When YPd3Zn9 (C2/m) is calculated with r2SCAN, the reflectance (450 nm) is 52 %, the reflectance (550 nm) is 66 %, the reflectance (633 nm) is 73 % and the reflectance (650 nm) is 74 %. We ran r2SCAN+rVV10 on ZnSe₂ (110) [Pa3̄] with a ScSi (111) [Cmcm] overlayer and found that its shortest distance across is 2.30 Å and its interface dipole is -0.32 eV. We ran r2SCAN+rVV10 on InSi2Sb (I4/mmm) and found that its formation energy is 0.2 eV/atom. When Ca₆Eu (R3̄) is calculated with r2SCAN, the density of states within about 0.2 eV of the Fermi level is 1.154 states/eV per atom, the spin polarisation near the Fermi level is 14.77 % and the largest spin moment on one atom is 7.368 μB. When Sn₁₃Ge₄₈Te₂₃Se₁₆ glass is calculated with r2SCAN with HSE06's shift (remark: a learned potential made the glass; this method failed a lab check: Tauc gap, between like materials), the calculated Tauc gap is 0.416 eV. We ran r2SCAN on B₂CFe₂Y₂ (C2/m) and found that its electrons per atom (filled shells, Y 4d) is 2.0, its electrons per atom (filled shells, Fe 3d) is 6.8, its band centre from the Fermi level (filled shells, Fe 3d) is -2.34 eV, its electrons per atom (filled shells, B 2p) is 2.5, its band centre from the Fermi level (filled shells, B 2p) is -2.79 eV and its electrons per atom (filled shells, C 2p) is 3.2. When La₃NPd (Pnma) is calculated with r2SCAN, the electrons per atom (filled shells, La 5d) is 1.9, the band centre from the Fermi level (filled shells, La 5d) is -1.85 eV, the electrons per atom (filled shells, La 4f) is 0.2, the band centre from the Fermi level (filled shells, La 4f) is -2.12 eV, the electrons per atom (filled shells, Pd 4d) is 9.2 and the band centre from the Fermi level (filled shells, Pd 4d) is -3.35 eV. When AgLiO₃Ti (C2/m) (gap: HSE06, wavelength: 589, thickness: 500) is calculated with r2SCAN, the calculated Kane energy of the transition across the least direct gap is 0.08 eV. When TaCo4Cu (F-43m) is calculated with PET-OMat-S (machine-learned potential), the formation energy is -0.1 eV/atom. We ran r2SCAN+U on Cl₆LiPuTl (P3̄1c) and found that its other spins edge below the valence band top is 0.02 eV and its other spins edge above the conduction band bottom is 1.09 eV. When a Bi₂O₉SrTa₂(1 0 1) slab (I4/mmm) (terminated by half a plane of O, with Bi beneath, from the bulk band edges) is calculated with HSE06, the surface ionization energy is 6.9 eV. We ran r2SCAN+U on F₅Mn₃O (Cm) and found that its nearest neighbours (Mn–O) is 1.82 Å and its nearest neighbours (Mn–F) is 2.00 Å. When Ag₃Zr₂ (P4/nmm) (+2% biaxial strain in the (100) plane) is calculated with PBEsol (remark: doubtful), the energy relative to the unstrained cell is 3.203 meV/atom. We ran r2SCAN on Y4CuTe4 (Pnma) and found that its density is 6.07 g/cm³, its energy above competing phases is 177 meV/atom, its cohesive energy is 4.50 eV/atom and its states at Fermi level is 0.36 per eV per atom. When MoTe2 (P-6m2) is calculated with HSE06, the calculated layer band gap is 1.52 eV. When Rb2LiHgCl5 (Cmc21) is calculated with r2SCAN+rVV10, the field gradient's asymmetry (Li) is 0.99, the quadrupole coupling size (Li) is 0.065 MHz and the highest NQR line (Li) is 0.038 MHz. We ran r2SCAN on MgN₆Zr₅ (C2/m) and found that its volume is 12 Å³/atom. When Cu₂Si (Fm3̄m) is calculated with WC, the density of states within about 0.2 eV of the Fermi level is 0.369 states/eV per atom, the mean Fermi velocity is 10.61 10⁵ m/s and the elastic constant C12 is 111.8 GPa. We ran r2SCAN+SOC on Al₅P₃Se₃ (Pmm2) and found that its undoped Seebeck coefficient with scattering by density of states (600 K) is -926 μV/K and its undoped Seebeck coefficient with scattering by density of states (900 K) is -590 μV/K. We ran r2SCAN+rVV10 with HSE06 band edges on a Si_{Ga} center in AlCu₂GaTe₄ (I4̄) and found that its emission width at 300 K (hole capture at charge 0) is 0.24 eV. We ran r2SCAN+rVV10 on RbLiSe (P4/nmm) (at 300 K) and found that its frequency below which heat is carried in 100 nm grains (50%) is 56 cm-1 and its frequency below which heat is carried in 100 nm grains (90%) is 109 cm-1. We ran HSE06 on Pd₈Si₂Sn (C2/m) and found that its calculated band gap is 0.0 eV. We ran r2SCAN on S₂Zr (P2₁/m) and found that its electron effective mass is 0.51 m_e. When a Zn_{Al} center in AlNi (I4₁/amd) (1 in 18) is calculated with PET-OMat-S (machine-learned potential), the substitution energy is 0.7 eV.